| Compound | Space group | Theory | Theoretical band gap E_g [eV] | experiment |
|---|---|---|---|---|
| Ni3Ga | Pm-3m | HSEsol | 0.00 | band gap 0 eV (Cu3Au type, a metal, no gap) |